Computed values

Q: What does PET-OMat-S (machine-learned potential) give for Y4ScAs5 in I4/m?
A: The conventional cell volume (20 atoms) is 479.9 Å³.

Task: estimate the HSE06 result for orthorhombic Al$_2$BAs$_3$ in #44.
Answer: volume of the unit cell (12 atoms) 233.9 Å³

Q: What does r²SCAN give for orthorhombic CaPdCu in #74?
A: The cell volume V (Z = 4) is 212.4 Å³.

Q: What does PBE give for B2 cobalt aluminide?
A: The cell volume is 23.18 Å³ and the number of formula units Z is 1.

Q: What does r2SCAN+rVV10 give for rhombohedral Ca$_6$Mg$_2$As$_2$Te$_5$ in #166?
A: The unit cell volume (hexagonal axes) is 1300 Å³ and the number of atoms in the cell is 45.

Q: What does r2SCAN+D3(BJ) give for trigonal SnP$_2$O$_6$F$_2$ in #147?
A: The unit cell volume is 144.6 Å³ and the number of atoms in the cell is 11.

Task: estimate the r²SCAN result for orthorhombic LiRhSi in #62.
Answer: unit cell volume 175.0 Å³, number of atoms in the cell 12 and volume per atom 14.58 Å³

Task: estimate the r2SCAN+rVV10 result for trigonal Mo$_8$BS$_{16}$Br$_3$ in #147.
Answer: unit cell volume 1115 Å³, number of formula units Z 2 and volume per atom 19.91 Å³

Q: What does LDA give for monoclinic Ge$_2$SeTe in #8?
A: The unit cell volume is 186.0 Å³ and the number of atoms in the cell is 8.

Task: estimate the r²SCAN result for monoclinic Tl$_2$LiAgThO$_4$ in #8.
Answer: cell volume (Z = 2) 351.7 Å³ and volume per atom 19.54 Å³

Task: estimate the PBE result for cubic Gd$_3$AlC in #221.
Answer: cell volume V (Z = 1) 120.4 Å³

Task: estimate the vdW-DF-cx result for Hg2TeS in R-3m.
Answer: cell volume V (hexagonal axes) 281.1 Å³ and number of atoms in the cell 12